First-principles data

Task: estimate the r2SCAN result for tetragonal Y2Mn3CoSn4 in P-4m2, No. 115.
Answer: conventional cell volume (Z = 1) 216.9 Å³

Task: estimate the PBEsol result for tetragonal GaInN2 in I-42d, No. 122.
Answer: conventional cell volume 212.4 Å³ and number of atoms in the cell 16

Task: estimate the r2SCAN result for orthorhombic Fe2GaB2 in Cmcm, No. 63.
Answer: conventional cell volume (20 atoms) 196.0 Å³ and volume per atom 9.800 Å³

Q: What does r²SCAN+D3(BJ) give for InHS in P-1?
A: The conventional cell volume is 133.0 Å³, the number of formula units Z is 2 and the volume per atom is 22.17 Å³.

Q: What does PET-MAD-S 1.6 (machine-learned potential) give for rhombohedral YTiP2 in R-3m, No. 166?
A: The conventional cell volume (hexagonal axes) is 226.1 Å³, the number of atoms in the cell is 12 and the volume per atom is 18.84 Å³.

Q: What does SevenNet-l3i5 (machine-learned potential) give for CsCl-type CoSi in Pm-3m, No. 221?
A: The conventional cell volume is 21.56 Å³ and the number of formula units Z is 1.

Task: estimate the MACE-MPA-0 (machine-learned potential) result for orthorhombic MgCd2ZnO4 in Cmmm, No. 65.
Answer: conventional cell volume 196.2 Å³ and number of atoms in the cell 16

Task: estimate the AM05 result for monoclinic LaCN2F in P2_1/m, No. 11.
Answer: conventional cell volume (10 atoms) 132.4 Å³

Q: What does r2SCAN give for cubic CuBC4N4 in P-43m, No. 215?
A: The conventional cell volume is 156.2 Å³ and the number of formula units Z is 1.

Q: What does PBEsol give for zircon-type TmCrO4?
A: The conventional cell volume (Z = 4) is 308.7 Å³ and the volume per atom is 12.86 Å³.

Q: What does MACE-MPA-0 (machine-learned potential) give for tetragonal ScZrRuRh in P4mm, No. 99?
A: The conventional cell volume is 68.97 Å³ and the number of formula units Z is 1.

Q: What does PBEsol give for KRb3Cl4F4 in Amm2?
A: The conventional cell volume (24 atoms) is 568.6 Å³ and the volume per atom is 23.69 Å³.